Computed values

Au2Ba6PPt (R3, No. 146) was studied in DFT-r2SCAN, where its electrons per atom (filled shells, P 3p) equals 5.0 and its band centre from the Fermi level (filled shells, P 3p) equals -1.72 eV. Within DFT-r2SCAN, Ta5NbMn4 (P4/mmm) is found to have an interband ε2 (0.5 eV) of 39, an interband ε2 (0.75 eV) of 22, an interband ε2 (1 eV) of 28, an interband ε2 (1.25 eV) of 33, an interband ε2 (1.5 eV) of 31 and an interband ε2 (2 eV) of 31.